DFT results

According to DFT (r2SCAN), Cr₄S₅ (Cmc2₁) has a unit cell volume of 603.4 Å³, a number of atoms in the cell of 36 and a volume per atom of 16.76 Å³. At the r2SCAN+D3(BJ)-ATM level, Au₂BaO₂ (I4₁/amd) shows a unit cell volume (20 atoms) of 377.8 Å³. At the DFT (r2SCAN) level, IrNiY₂ (Fm-3m) shows a unit cell volume (16 atoms) of 313.4 Å³. According to DFT (LDA), CGeSi₂ (P-4m2) has a unit cell volume of 58.28 Å³ and a number of atoms in the cell of 4. At the r2SCAN+rVV10 level, Pb(N3)Cl (P21/m) shows a unit cell volume (Z = 2) of 167.6 Å³. According to r2SCAN+rVV10, Cd₂₄Hg₇Se₃₂Sn (P-43m) has a unit cell volume (64 atoms) of 1843 Å³. At the hybrid DFT (HSE06) level, O₃PbSn (I4/mcm) shows a unit cell volume (20 atoms) of 268.8 Å³. According to DFT-PBEsol, Hg5Se2Te3 (R3m) has a unit cell volume (hexagonal axes) of 993.9 Å³ and a number of formula units Z of 3. According to DFT-PBEsol, AlInO₃ (R-3) has a unit cell volume (hexagonal axes) of 316.3 Å³ and a number of atoms in the cell of 30. According to MACE-MPA-0 (machine-learned potential), Co₆Ge₆Hf (P6/mmm) has a unit cell volume of 173.1 Å³ and a number of formula units Z of 1. At the hybrid DFT (HSE06) level, scheelite-type AsLuO₄ shows a unit cell volume of 270.2 Å³ and a number of formula units Z of 4. At the PET-MAD-S 1.6 (machine-learned potential) level, Ag₈Tl (I4/mmm) shows a unit cell volume (18 atoms) of 329.6 Å³ and a volume per atom of 18.31 Å³. At the DFT (r2SCAN) level, RuTa₃ (P4/mmm) shows a unit cell volume (4 atoms) of 67.43 Å³. At the DFT (LDA) level, AgLi₃Lu₄Se₈ (P-3m1) shows a unit cell volume of 334.7 Å³ and a number of formula units Z of 1. At the vdW-DF2 level, ordered Hf₀.₅Zr₀.₅O₂ (P-4m2) shows a unit cell volume (6 atoms) of 73.01 Å³. At the PBE+D3(BJ) level, BiSe₃ (P4/mmm) shows a unit cell volume (4 atoms) of 101.6 Å³.